Computed values

Task: estimate the PET-MAD-S 1.6+D3(BJ) (machine-learned potential) result for Bi1 Sb1 Se1 Te2 (space group R3m, rhombohedral).
Answer: unit-cell volume (hexagonal axes, Z = 3) 476.0 Å³ and volume per atom 31.73 Å³

Q: What does PBEsol give for Au1 Cu1 In2 (space group P-3m1, trigonal)?
A: The cell volume is 80.12 Å³ and the number of atoms in the cell is 4.

Task: estimate the r2SCAN result for Cu4 O12 P3 (space group C2/c, monoclinic).
Answer: cell volume 850.4 Å³, number of formula units Z 4 and volume per atom 11.19 Å³

Q: What does PET-OMat-S (machine-learned potential) give for α-cristobalite-like carbon dioxide?
A: The unit cell volume is 93.84 Å³ and the number of atoms in the cell is 12.

Task: estimate the r2SCAN+rVV10 result for Nb2 Ta1 Te6 (space group Cm, monoclinic).
Answer: unit cell volume (Z = 2) 480.6 Å³

Task: estimate the PBEsol result for CrCo5 (space group Cmmm) (remark: doubtful).
Answer: unit cell volume 123.3 Å³ and number of formula units Z 2

Task: estimate the r2SCAN result for Ba2 In1 Sr1 (space group P4/mmm, tetragonal).
Answer: conventional cell volume (4 atoms) 201.2 Å³

Task: estimate the PBE result for Mn1 O6 Pb2 Ti1 (space group P4/mmm, tetragonal).
Answer: unit cell volume 121.0 Å³ and number of atoms in the cell 10

Q: What does PBEsol give for Ge4 Si3 Sn1 (space group Amm2, orthorhombic)?
A: The unit cell volume is 368.9 Å³, the number of atoms in the cell is 16 and the volume per atom is 23.06 Å³.

Task: estimate the r2SCAN result for cubic gallium antimonide.
Answer: conventional cell volume 230.8 Å³, number of atoms in the cell 8 and volume per atom 28.85 Å³

Task: estimate the r2SCAN result for In5GaAlN7 (space group R3m).
Answer: unit cell volume (hexagonal axes, Z = 3) 485.9 Å³ and volume per atom 11.57 Å³

Task: estimate the PBEsol result for RbInS2 (space group I-42d).
Answer: volume of the conventional unit cell (16 atoms) 474.4 Å³

Q: What does rev-vdW-DF2 give for Ge1 Sb4 Sn1 Te8 (space group C2/m, monoclinic)?
A: The cell volume V is 891.6 Å³, the number of atoms in the cell is 28 and the volume per atom is 31.84 Å³.

Q: What does r2SCAN give for C6 Cr22 Mo1 (space group Fm-3m, cubic)?
A: The cell volume (116 atoms) is 1231 Å³.

Q: What does r2SCAN give for Cs3GaO3 (space group C2/m)?
A: The volume of the conventional unit cell is 653.8 Å³, the number of atoms in the cell is 28 and the volume per atom is 23.35 Å³.

Q: What does r2SCAN+U give for MnTeO3 (space group P63mc)?
A: The volume of the unit cell is 160.8 Å³ and the number of formula units Z is 2.

Q: What does PET-MAD-S 1.6 (machine-learned potential) give for B1 In1 Sb2 (space group R3m, rhombohedral)?
A: The cell volume (hexagonal axes, 12 atoms) is 307.9 Å³.

Q: What does r2SCAN give for AgNb2Se4 (space group Pnma)?
A: The cell volume (28 atoms) is 635.3 Å³.

Q: What does PBEsol give for hexagonal cadmium selenide?
A: The unit cell volume is 112.1 Å³, the number of formula units Z is 2 and the volume per atom is 28.02 Å³.

Q: What does r2SCAN give for AgCuZn2 (space group Pmmn)?
A: The cell volume V is 112.5 Å³, the number of atoms in the cell is 8 and the volume per atom is 14.06 Å³.

Task: estimate the PET-OMAD-S (machine-learned potential) result for As1 Ga3 In1 P3 (space group P3m1, trigonal).
Answer: cell volume V 176.5 Å³ and number of formula units Z 1

Q: What does HSE06 give for Ag1 Gd1 Mg2 (space group I4/mmm, tetragonal)?
A: The cell volume V (8 atoms) is 179.4 Å³.

Q: What does MACE-MPA-0 (machine-learned potential) give for As2 Ga4 N1 Sb1 (space group R3m, rhombohedral)?
A: The conventional cell volume (hexagonal axes) is 528.2 Å³ and the number of formula units Z is 3.

Task: estimate the r2SCAN result for Au1 Cu4 Gd1 (space group F-43m, cubic).
Answer: cell volume 357.4 Å³ and number of atoms in the cell 24